{"compound": "LuCu2ScO2Se2", "space_group": "P4mm", "method": "DFT (r2SCAN)", "volume [Å³/atom]": 15.3}
{"compound": "monoclinic Cd2Ru3O8", "space_group": "C2/m, no. 12", "method": "DFT (r2SCAN)", "shear modulus [GPa]": 41, "Young's modulus [GPa]": 114}
{"compound": "TiCd2", "space_group": "P4/nmm", "method": "vdW-DF-C09", "theoretical band gap [eV]": 0.00}
{"compound": "tetragonal YNiHgGe2", "space_group": "I-4m2, no. 119", "system": "biaxial ε_∥ = +0.75%, (001) plane", "method": "DFT (PBEsol)", "lowest optical phonon at the zone centre (negative if imaginary) [cm⁻¹]": 14.72}
{"compound": "orthorhombic BaHgSe2", "space_group": "Pmc21, no. 26", "system": "Hg-on-Se antisite, Wyckoff position 2a (0, 0.23, 0.62)", "method": "hybrid DFT (HSE06)", "transition level above valence band (+2/0) [eV]": 1.19, "transition level below conduction band (+2/0) [eV]": 0.38, "transition level above valence band (0/-2) [eV]": 1.55, "transition level below conduction band (0/-2) [eV]": 0.01}
{"compound": "NbP(001) (I41md) deposited on SiGe(110) (F-43m)", "method": "r²SCAN+rVV10", "shortest distance across [Å]": 2.59, "interface dipole [eV]": -0.725}
{"compound": "La18.18Si18.18O63.64 glass", "system": "substitutional Pt impurity at the Si site", "method": "hybrid DFT (HSE06)", "remark": "this method failed its lab check; a learned potential made the glass", "standard deviation over sites of the transition level above valence band (0/-1) [eV]": 0.56, "standard deviation over sites of the transition level above valence band (-1/-2) [eV]": 0.37, "standard deviation over sites of the transition level above valence band (-2/-3) [eV]": 0.68, "standard deviation over sites of the transition level above valence band (-3/-4) [eV]": 0.29, "standard deviation over sites of the transition level above valence band (0/-2) [eV]": 0.43}
{"compound": "monoclinic Fe2RuI8", "space_group": "C2/m, no. 12", "method": "r²SCAN+U+rVV10", "nearest neighbours (Fe–I) [Å]": 2.52, "nearest neighbours (Ru–I) [Å]": 2.71}